DFT results

| Compound | Space group | Case | Theory | Result |
|---|---|---|---|---|
| BaPdS$_{2}$ | Cmcm | wavelength: 430, thickness: 400, diameter: 20, bias: 0.8, gap: G0W0, bands: semilocal | a photodiode's simulation (drift-diffusion, with G0W0's gap and AMSET on r2SCAN+U's bands) | photodiode 3 dB bandwidth 5.32 GHz; quantum efficiency η at λ = 430 nm 100 %; bandwidth-efficiency product 5.32 GHz; J$_{sat}$ 988.4 A/cm² |
| orthorhombic perovskite LaGaO$_{3}$ | - | wavelength: 193, thickness: 2000, diameter: 50, bias: 3, gap: HSE06, bands: hse06 | a photodiode's simulation (drift-diffusion, with HSE06's gap and carriers and r2SCAN's spectrum) | photodiode 3 dB bandwidth 5.35 GHz; quantum efficiency η at λ = 193 nm 100 %; bandwidth-efficiency product 5.35 GHz; J$_{sat}$ 986.9 A/cm² |